At the r2SCAN+U level, KMnCl3·2H2O [P-1] shows a theoretical lowest direct bandgap of 4.32 eV.
At the HSE06 level, C28H24N2O2S [No. 5] shows a theoretical lowest direct bandgap of 4.60 eV and a theoretical Eg^SOC of 4.60 eV.
At the HSE06 level, Rb2LiPSe4 [No. 70] shows a theoretical lowest direct bandgap of 2.73 eV and a theoretical Eg^SOC of 2.67 eV.
At the HSE06 level, K3Ho2ScO6 [No. 12] (remark: 4f levels left out) shows a theoretical lowest direct bandgap of 5.62 eV.
At the r2SCAN level, KLiBaZnF6 [No. 216] shows a theoretical lowest direct bandgap of 6.67 eV.
According to HSE06, TlMnUS3 [No. 63] has a theoretical lowest direct bandgap of 0.62 eV.
According to r2SCAN+rVV10, KAgLaCl5 [C2/c] has a theoretical lowest direct bandgap of 4.04 eV.
At the HSE06 level, Sr3Al2O6 [No. 139] shows a theoretical lowest direct bandgap of 3.90 eV, a theoretical Eg^SOC of 3.68 eV, a ρ of 4.85 g/cc and an energy above the convex hull of competing phases of 56 meV atom⁻¹. When Sr3Al2O6 (Pa-3) is measured, the band gap is 6.3 eV.
At the HSE06 level, RaB12H12 [No. 159] shows a theoretical lowest direct bandgap of 6.80 eV, a theoretical Eg^SOC of 6.77 eV and a theoretical direct band gap with SOC of 6.79 eV.
According to HSE06, Ce3GeO8 [No. 121] has a theoretical lowest direct bandgap of 3.41 eV, a theoretical Eg^SOC of 3.26 eV and a theoretical direct band gap with SOC of 3.26 eV.
According to HSE06, double perovskite K2LiInF6 has a theoretical lowest direct bandgap of 7.87 eV and a theoretical Eg^SOC of 7.86 eV.
At the HSE06 level, KBS2O8 [No. 130] shows a theoretical lowest direct bandgap of 8.53 eV and a theoretical Eg^SOC of 8.53 eV.